First-principles data

formula & symmetry & theory & result \\
\hline
Ge₃Hf₂SiTa₄ & Amm2 & PBEsol & unit cell volume 332.3 Å³; number of atoms in the cell 20 \\
Sc2PtIn & P4/mmm & r2SCAN & conventional cell volume (Z = 1) 80.72 Å³ \\
MoNi & Pmma & PET-OMAD-S (machine-learned potential) & cell volume V 50.92 Å³; number of formula units Z 2 \\
Cd2V2O7 & C2/m & PBE & unit cell volume (22 atoms) 323.3 Å³; volume per atom 14.70 Å³ \\